Computed values

In₄Al₂PSb₅ (P3m1) by HSE06 -> calculated Eg 0.00 eV
CaNiOS (Cmc2₁) by HSE06 -> calculated Eg 0.00 eV
La₃CeO₄Cl₄ (Pmm2) by r²SCAN+U -> magnetic moment on the cerium atom 0.94 Bohr magnetons
Tb3Cu3Sb4 (I-43d), Mg on Cu's site, in the growth that favours it most by r²SCAN with HSE06 band edges (remark: further charges may be stable) -> formation energy with the Fermi level at midgap 2.01 eV
Y3Co4Ge4 (Immm) by r2SCAN -> principal EFG component Vzz at the Co site -5.73 ×10²¹ V/m², quadrupole asymmetry parameter for cobalt 0.80, unsigned quadrupole coupling constant (QCC) of Co 58.2 MHz, highest NQR transition frequency for Co 11.6 MHz
Cs2NpSnTe4 (P2/m) by HSE06 -> calculated Eg 0.53 eV
LaMgB3O7 (Cmme) by r2SCAN -> average ħω_LO 69 meV
PdPtBi₄ (P2₁/c) by r²SCAN+rVV10 (remark: metallic, and in good metals electrons carry most of the heat) -> B/G ratio 3.47, speed of longitudinal sound waves 3.18 km/s, shear wave velocity 1.45 km/s, mean sound velocity vm 1.63 km/s, characteristic Debye temperature Θ 165 K, minimum lattice thermal conductivity 0.39 W/mK